Calculated properties

ordered Hf0.5Zr0.25Ti0.25N (No. 47) by MACE-MPA-0 (machine-learned potential) -> bulk elastic modulus 271 GPa
W2Rh3Pt3 (Pm) by r2SCAN -> bulk elastic modulus 306 GPa
SrPdZn2Al (No. 44) by r2SCAN -> bulk elastic modulus 67 GPa
La4InTe3 (No. 139) by PBEsol -> bulk elastic modulus 57 GPa
KFeCl3 (No. 62) by r²SCAN+U -> bulk elastic modulus 26 GPa
MoFe2B4 (Immm) by r2SCAN -> bulk elastic modulus 261 GPa
Y2Cu2Ag (No. 65) by r2SCAN -> bulk elastic modulus 76 GPa
TaPd2Au6 (No. 12) by r2SCAN -> bulk elastic modulus 167 GPa
Sc5TiZn4 (No. 123) by r2SCAN -> bulk elastic modulus 79 GPa
double perovskite Ba2HoRuO6 by r2SCAN -> bulk elastic modulus 153 GPa
Hg3Cd4Te6I2 (No. 8) by r2SCAN -> bulk elastic modulus 24 GPa
ScTiN2 (P4/mmm) by r2SCAN -> bulk elastic modulus 251 GPa
Cs2BiGaGeSe3 (No. 2) by PBEsol -> bulk elastic modulus 12 GPa
CoCO3 (R-3c) by r²SCAN+U -> bulk elastic modulus 134 GPa [experimental value: bulk modulus 125 GPa]
NbVMnNi9 (No. 160) by r2SCAN -> bulk elastic modulus 218 GPa
NbPdSi (No. 62) by PBEsol -> bulk elastic modulus 214 GPa